Calculations on tetragonal K2UWO6 (I4/mmm, tetragonal) with r²SCAN+U yield an energy above hull of 42 meV/atom and a density of 6.96 g/cm³.